Computed values

Within r2SCAN with HSE06 band edges, Ta3Zr in contact with a-ZrO2 (remark: a learned potential made the glass; doubtful) is found to have a p-type barrier height of 4.053 eV.
InSiP (space group Imm2) was studied in r2SCAN+rVV10, where its volume equals 23.4 Å3/atom.
Within DFT (r2SCAN), Ca2AgGe (space group Fm-3m) is found to have a mean Ca Bader volume of 14.4 Å³, a mean Ag Bader volume of 30.5 Å³ and a mean Ge Bader volume of 36.6 Å³.
K3Bi3USe8 (space group R-3m) was studied in r2SCAN+rVV10, where its nearest-neighbour bond length d(U–Se) equals 2.86 Å, its nearest-neighbour bond length d(Bi–Se) equals 2.94 Å and its nearest-neighbour bond length d(K–Se) equals 3.28 Å.
B7P2N3Sb2 (space group R3m) was studied in PET-MAD-S 1.6 (machine-learned potential), where its formation energy from the elements equals 0.23 eV/atom.
TiPt2SSe5 (space group P3m1) was studied in SCAN+rVV10 (remark: doubtful: it includes the strain energy of another functional's geometry), where its formation energy from the elements equals -0.76 eV/atom.
H_i in LiGaO2 (space group Fd-3m) was studied in the study of a defect in HSE06 (with r2SCAN's lattice and size correction), where its HSE06 donor ionization energy equals 0.62 eV, its HSE06 defect acceptor level above the VBM equals 5.25 eV, its min(E_T − E_V, E_C − E_T) for the deepest defect level in HSE06 equals 0.62 eV and its E_f(H_i⁺, E_F = E_VBM) from HSE06 referenced to H2(g) equals -2.06 eV.
Within hybrid DFT (HSE06), MnNbO4 (space group C2/m) is found to have a computed band-gap energy of 2.10 eV.